First-principles data

r2SCAN gives CuCoIrS₄ in Imma a cell volume (28 atoms) of 449.7 Å³.

r2SCAN gives Ni₃ZnC in Pm3̄m a volume of the conventional unit cell (5 atoms) of 52.00 Å³.

r2SCAN+U predicts that Na2LiCrCl6 in R3 has a conventional cell volume (hexagonal axes) of 652.2 Å³ and a number of atoms in the cell of 30.

PBEsol predicts that ScNbN₂ in P6̄m2 has a unit cell volume (16 atoms) of 171.0 Å³.

PET-OMat-S (machine-learned potential) gives trititanium tetranitride in Pnma a unit cell volume (28 atoms) of 284.3 Å³.

SCAN predicts that ZrPdAuIn in F4̄3m has a volume of the conventional unit cell of 293.2 Å³ and a number of formula units Z of 4.

PBEsol predicts that ordered Ba₀.₇₅Sr₀.₂₅PtIn₂ in Cm has a volume of the conventional unit cell (32 atoms) of 808.2 Å³.

r2SCAN predicts that Cs₂KCo₃Se₆ in C2/m has a conventional cell volume (24 atoms) of 552.9 Å³ and a volume per atom of 23.04 Å³.

SOGGA11 gives ordered Sn₁.₅Ge₀.₅N in P6₃/mmc a unit cell volume (12 atoms) of 202.7 Å³.

PBEsol predicts that MnTi₂S₄ in C2/m has a unit cell volume of 222.4 Å³ and a number of atoms in the cell of 14.

r2SCAN+rVV10 gives Cs₂Ag₂TiTe₄ in C222 a unit cell volume (18 atoms) of 632.9 Å³.

r2SCAN+D3(BJ)-ATM gives CaSnN₂ in I4̄2d a unit cell volume of 248.8 Å³ and a number of formula units Z of 4.

rev-vdW-DF2 gives alpha-GeSe in Pnma a unit-cell volume (8 atoms) of 188.7 Å³.

r2SCAN+U+rVV10 predicts that InCrBr₃ in P2₁/c has a unit cell volume (Z = 4) of 565.6 Å³.

r2SCAN predicts that RbTlH₂ in Cmcm has a cell volume V of 390.2 Å³, a number of atoms in the cell of 16 and a volume per atom of 24.39 Å³.

SevenNet-l3i5 (machine-learned potential) predicts that Cs₂SiSe₃ in C2/m has a cell volume V (Z = 4) of 984.8 Å³.

r2SCAN predicts that lithium metaniobate in Pna2₁ has a unit-cell volume of 213.4 Å³ and a number of atoms in the cell of 20.

PBEsol gives Au₃Ag₂ in P4/m a cell volume V of 168.1 Å³ and a number of formula units Z of 2.

r2SCAN gives SrMg₃Ag₂ in P6/mmm a unit cell volume (6 atoms) of 144.5 Å³ and a volume per atom of 24.08 Å³.

PBE predicts that B2 ruthenium monoaluminide has a cell volume of 27.08 Å³ and a number of atoms in the cell of 2.

r2SCAN predicts that NiRh₁₈Zn₁₀B₈ in P4/mbm has a cell volume V (74 atoms) of 891.7 Å³.

r2SCAN predicts that SnP7 in P21/c has a unit cell volume of 710.1 Å³, a number of formula units Z of 4 and a volume per atom of 22.19 Å³.

PET-OMat-S (machine-learned potential) gives B₂SbAs in P4̄m2 a unit cell volume (Z = 1) of 64.62 Å³.

r2SCAN predicts that LiCuIn2Se4 in I-42m has a unit cell volume of 404.6 Å³, a number of formula units Z of 2 and a volume per atom of 25.29 Å³.